* andalusite-structured Al2SiO5(101) with a rhodium(111) overlayer: r2SCAN+rVV10 film–substrate separation 1.90 Å
* silicon nitride (10−10) (α-silicon nitride type) with a CuAu(101) overlayer: r2SCAN+rVV10 film–substrate separation 1.92 Å